Calculated properties

Al₆As₇B (R3m, no. 160) was studied in GFN1-xTB (tight binding), where its average volume per atom equals 20.5 Å3/atom.